YNb3S6 (P63/mcm, #193), conduction electrons by HSE06 + SOC -> Seebeck coefficient S at T = 900 K and doping concentration 1e+18 cm⁻³ -462 μV/K, Seebeck coefficient S at T = 900 K and doping concentration 1e+19 cm⁻³ -430 μV/K, Seebeck coefficient S at T = 900 K and doping concentration 1e+20 cm⁻³ -238 μV/K